First-principles data

## La2GaN3 (C2/c, #15), La-on-Ga antisite
r2SCAN with HSE06 band edges results
no. of unpaired electrons for defect charge +2: 0.00
no. of unpaired electrons for defect charge +1: 1
no. of unpaired electrons for defect charge 0: 0.00
no. of unpaired electrons for defect charge -2: 0.00

## TlNiO3 (Pnma, #62)
r2SCAN+U results
density: 9.62 g/cc

## C7H5BrN2 (P2_1/c, #14)
r2SCAN+rVV10 results
Vzz(Br): 74.7 ×10²¹ V/m²
bromine electric field gradient (EFG) asymmetry parameter: 0.08
size of the Br NMR quadrupolar coupling CQ: 557 MHz
highest-frequency Br NQR line: 279 MHz

## Ho2Se3 (Fddd, #70), at 600 K
r2SCAN+rVV10 results
lattice thermal conductivity (κl) along [100]: 1.5 W/mK
b-axis lattice thermal conductivity: 1.4 W/mK
κL along c: 1.4 W/mK

## Fe6IrSi (P4/mmm, #123)
r2SCAN results
μ_0M_s: 2.01 T
spin polarisation P(EF): -46 %

## AuGe13Si17P (Pm)
r2SCAN results
Au 5d orbital occupancy per atom: 9.5
gold 5d band centre (filled states only, Fermi level at zero): -5.44 eV
Ge 4s orbital occupancy per atom: 1.3
germanium 4s band centre (filled states only, Fermi level at zero): -9.52 eV
Ge 4p orbital occupancy per atom: 2.7
germanium 4p band centre (filled states only, Fermi level at zero): -3.94 eV

## chlorspodiosite (Ca2(PO4)Cl)
r2SCAN results
specific heat capacity at constant volume cV (T = 298 K): 0.695 kJ/(kg K)

## VMoS4 (P-6m2, #187)
r2SCAN+rVV10 results
size of the Mo NMR quadrupolar coupling CQ: 4.10 MHz
highest-frequency Mo NQR line: 1.23 MHz

## anti-K2NiF4-type Ca4Sb2O
HSE06 with spin–orbit coupling results
ratio of electrical conductivity to relaxation time at 900 K without doping: 0.0010 ×10¹⁸ per Ω m s

## ScMgAg (P-62m)
r2SCAN results
volume: 20.7 Å³ per atom

## hexagonal La2O3, migration of the Cu interstitial, singly positive
r2SCAN results
remark: this method missed its lab check
(0 0 1) in-plane migration barrier: 0.29 eV

## Sr3Ni3Zn (Cmcm, #63)
r2SCAN results
bare intraband plasma frequency ħω_p: 2.65 eV
minimum principal-axis bare plasma energy ħω_p,min: 2.28 eV
lowest plasmon frequency: 9.39 eV
Q_LSP (−ε′/ε″) at 633 nm: 0.20
absorptance averaged over the solar spectrum in the opaque limit: 44 %
visible transmittance T_vis at a film thickness of 10 nm: 33 %